## rhombohedral IrCo₂Ni₂Si₁₀ [R3m]
GGA-PBEsol results
unit cell volume (hexagonal axes, Z = 3): 593.2 Å³

## tetragonal VFePd₄ [P4/mmm]
r²SCAN results
unit cell volume: 86.22 Å³
number of formula units Z: 1

## Cu2SiTe2S [Cc]
r²SCAN+rVV10 results
unit cell volume (24 atoms): 542.9 Å³
volume per atom: 22.62 Å³

## tetragonal HfVAl₂ [P4/mmm]
MACE-MPA-0 (machine-learned potential) results
unit cell volume: 65.05 Å³
number of atoms in the cell: 4

## orthorhombic Al₄As₂O₉ [Pbam]
r²SCAN results
unit cell volume (Z = 2): 337.8 Å³
volume per atom: 11.26 Å³

## orthorhombic ScCoSi₃ [Cmmm]
GGA-PBE results
unit cell volume (Z = 4): 305.4 Å³

## trigonal Bi₄GeTe₇ [P3̄m1]
r²SCAN+D4 results
unit cell volume (12 atoms): 406.4 Å³
volume per atom: 33.87 Å³

## trigonal SrLaAu₂P₂ [P3̄m1]
PET-OMAD-S (machine-learned potential) results
unit cell volume (Z = 1): 133.3 Å³

## monoclinic Cu₃MoO₃ [P2₁/m]
r²SCAN results
unit cell volume: 879.2 Å³
number of atoms in the cell: 70

## tetragonal TiCoAgAl [P4mm]
GGA-PBE results
unit cell volume (Z = 1): 58.45 Å³

## hexagonal AlNbC₂ [P6₃mc]
PET-OMat-S (machine-learned potential) results
unit cell volume: 106.8 Å³
number of formula units Z: 2

## rhombohedral Sb₃Te₂ [R3̄m]
PET-OMat-S (machine-learned potential) results
remark: doubtful: it relaxed to a cell whose proportions differ from the given one's by over 8%
unit cell volume (hexagonal axes): 485.0 Å³
number of atoms in the cell: 15

## orthorhombic CsInSe [Cmcm]
GGA-PBEsol results
unit cell volume: 424.1 Å³
number of formula units Z: 4
volume per atom: 35.35 Å³

## trigonal In₃P₂As [P3m1]
MACE-MPA-0 (machine-learned potential) results
unit cell volume (6 atoms): 165.8 Å³

## trigonal CsCu₃O₂ [P3̄m1]
GGA-PBE results
unit cell volume (Z = 1): 134.6 Å³
volume per atom: 22.44 Å³

## tetragonal KMnP [P4/nmm]
r²SCAN+rVV10 results
unit cell volume (6 atoms): 133.7 Å³

## MgCd6S7 [R3m]
PET-OMat-S (machine-learned potential) results
unit cell volume (hexagonal axes): 1080 Å³
number of formula units Z: 3
volume per atom: 25.72 Å³

## hexagonal Zr₄ZnGeC₂ [P6̄m2]
SevenNet-0 (machine-learned potential) results
unit cell volume (Z = 1): 136.8 Å³
volume per atom: 17.10 Å³

## Cu3NbO4 [I-42m]
r²SCAN results
unit cell volume: 197.4 Å³
number of atoms in the cell: 16

## tetragonal Pt₄Pd₆LiNi [I4/mmm]
r²SCAN+rVV10 results
unit cell volume (24 atoms): 340.0 Å³

## orthorhombic BiSI [Pnma]
r²SCAN+rVV10 results
unit cell volume: 407.4 Å³
number of atoms in the cell: 12

## hexagonal Sr₂SnO₄ [P6̄2m]
r²SCAN results
unit cell volume (21 atoms): 301.6 Å³
volume per atom: 14.36 Å³

## tetragonal Ba₂TiMnO₆ [P4/mmm]
MACE-MPA-0 (machine-learned potential) results
remark: not the ground state
unit cell volume: 129.0 Å³
number of formula units Z: 1
volume per atom: 12.90 Å³

## Ge3Sn4 [R3m]
GFN1-xTB (tight binding) results
unit cell volume (hexagonal axes): 1235 Å³
number of atoms in the cell: 42
volume per atom: 29.40 Å³